Simulation summary

Formula; Symmetry; Functional; Result
SrMgSnSe4; Fdd2; SCAN; "conventional cell volume 6460 Å³; number of atoms in the cell 224; volume per atom 28.84 Å³"
DyNi2P2; I4/mmm; r²SCAN; "conventional cell volume 138.4 Å³; number of formula units Z 2"
PrH3; C2/m; r²SCAN; "conventional cell volume 251.5 Å³; number of atoms in the cell 24"
MgScPd2; Cmmm; PET-MAD-S 1.6 (machine-learned potential); conventional cell volume (16 atoms) 272.0 Å³